formula, symmetry, case, functional, computed bandgap energy [eV], measured
wurtzite CdO, -, Cmc21 symmetry before relaxation, HSE12s, 1.40, CdO (Fm-3m): optical gap = 2.5 eV (direct)
CaB6, Pm-3m, -, HSEsol, 0.33, band gap = 1.0 eV
ZnVSi2O6, C2/c, -, HSE06, 2.52, -
BaCrF6, R-3m, -, PBEsol, 0.00, -